r2SCAN+rVV10 with HSE06 band edges predicts that hexagonal MnSb(10-10)/tetragonal ZnSiAs<sub>2</sub>(101) (remark: this method failed a lab check: a barrier's change between two metals on one substrate) has a Schottky barrier to the conduction band of 0.967 eV and a Schottky barrier to the valence band of 0.727 eV.
r2SCAN+rVV10 with HSE06 band edges gives tetragonal FePt(001)/cubic AlAs(110) (remark: this method failed a lab check: a barrier's change between two metals on one substrate) a Schottky barrier to the conduction band of 0.791 eV and a Schottky barrier to the valence band of 1.19 eV.
r2SCAN with HSE06 band edges gives Ta<sub>2</sub>AlC/AlN(0001) (remark: this method failed its lab check) a Schottky barrier to the conduction band of 1.94 eV and a Schottky barrier to the valence band of 3.67 eV.
r2SCAN with HSE06 band edges predicts that ZrZn/InAlAs<sub>2</sub>(110) (remark: this method failed its lab check) has a Schottky barrier to the conduction band of 0.31 eV and a Schottky barrier to the valence band of 1.05 eV.